r2SCAN meta-GGA predicts that a-Nb7Si3 (remark: a learned potential made the glass) has a Kubo-Greenwood resistivity at 300 K of 172 μΩ cm. r2SCAN meta-GGA gives a-Zr-Ni-Al (26 at.% Ni and 7 at.% Al, balance Zr) (remark: a learned potential made the glass) a Kubo-Greenwood resistivity at 300 K of 169 μΩ cm.